Calculated properties

ordered AlSb0.25P0.75 (P-43m) by DFT-LDA => E_mix (ref. AlSb and AlP, both F-43m) 57.76 meV per atom